Simulation summary

1. tetragonal PdO: r²SCAN shear modulus (Hill average) 36.55 GPa, Young's modulus (Hill average) 102.8 GPa, elastic constant C11 247.8 GPa, elastic constant C12 99.27 GPa, elastic constant C13 163.3 GPa, elastic constant C33 353.2 GPa
2. cubic Fr2KGaCl6 in No. 225: GGA-PBEsol shear modulus (Hill average) 9.64 GPa, Young's modulus (Hill average) 24.98 GPa, elastic constant C11 41.96 GPa, elastic constant C12 9.56 GPa, elastic constant C44 6.71 GPa
3. HgBe4Se4Te in Imm2: PET-OMAD-S (machine-learned potential) shear modulus (Hill average) 36.61 GPa, Young's modulus (Hill average) 92.81 GPa, Poisson's ratio (Hill average) 0.268, longitudinal speed of sound in a polycrystal 4.515 km/s, transverse speed of sound in a polycrystal 2.543 km/s, elastic Debye temperature 310.6 K
4. tetragonal TaZr3CN3 in No. 99: PET-OMat-S (machine-learned potential) shear modulus (Hill average) 140.6 GPa, Young's modulus (Hill average) 355.0 GPa, elastic constant C11 427.4 GPa, elastic constant C12 212.9 GPa, elastic constant C13 112.9 GPa, elastic constant C33 508.6 GPa
5. cubic TiRhNi4 in No. 216: PET-OMat-S (machine-learned potential) shear modulus (Hill average) 94.14 GPa, Young's modulus (Hill average) 243.8 GPa, elastic constant C11 316.6 GPa, elastic constant C12 138.8 GPa, elastic constant C44 97.80 GPa, highest zone-centre vibration of the computed cell 421.1 cm⁻¹
6. orthorhombic Sc4S3 in No. 65: PET-OMat-S (machine-learned potential) shear modulus (Hill average) 43.66 GPa, Young's modulus (Hill average) 111.7 GPa, Poisson's ratio (Hill average) 0.279, longitudinal speed of sound in a polycrystal 6.469 km/s, transverse speed of sound in a polycrystal 3.584 km/s, elastic Debye temperature 443.4 K
7. LaY2Tl3Se6 in C2/m: SevenNet-l3i5 (machine-learned potential) shear modulus (Hill average) 17.99 GPa, Young's modulus (Hill average) 46.62 GPa, highest zone-centre vibration of the computed cell 157.3 cm⁻¹, energy of mixing from LaTlSe2 and YTlSe2 in the R-3m structure 3.788 meV/atom, Poisson's ratio (Hill average) 0.295, longitudinal speed of sound in a polycrystal 3.132 km/s
8. monoclinic Ca2BiTaO6 in No. 12: MACE-MPA-0+D3(BJ) (machine-learned potential) shear modulus (Hill average) 50.92 GPa, Young's modulus (Hill average) 136.1 GPa, Poisson's ratio (Hill average) 0.337, longitudinal speed of sound in a polycrystal 5.564 km/s, transverse speed of sound in a polycrystal 2.762 km/s, elastic Debye temperature 382.2 K
9. orthorhombic Sr3ZnO4 in No. 65: rigid-ion Morse (force field) (remark: doubtful: it relaxed to a cell whose proportions differ from the given one's by over 8%) shear modulus (Hill average) 34.71 GPa, Young's modulus (Hill average) 89.87 GPa, Poisson's ratio (Hill average) 0.294, longitudinal speed of sound in a polycrystal 4.721 km/s, transverse speed of sound in a polycrystal 2.548 km/s, elastic Debye temperature 341.6 K
10. Zn2SeTe in P3m1: MACE-MPA-0 (machine-learned potential) shear modulus (Hill average) 20.91 GPa, Young's modulus (Hill average) 54.81 GPa, elastic constant C11 77.55 GPa, elastic constant C12 38.41 GPa, elastic constant C13 26.90 GPa, elastic constant C33 94.26 GPa
11. tetragonal CoPtCu2 in No. 99: EAM (force field) shear modulus (Hill average) 50.80 GPa, Young's modulus (Hill average) 136.9 GPa, elastic constant C11 223.9 GPa, elastic constant C12 91.98 GPa, elastic constant C13 134.2 GPa, elastic constant C33 179.0 GPa
12. hexagonal ReOs7 in No. 187: PET-OMAD-S (machine-learned potential) shear modulus (Hill average) 225.1 GPa, Young's modulus (Hill average) 562.9 GPa, highest zone-centre vibration of the computed cell 215.9 cm⁻¹, energy of mixing from Re and Os in the P63/mmc structure -29.81 meV/atom, Poisson's ratio (Hill average) 0.250, longitudinal speed of sound in a polycrystal 5.470 km/s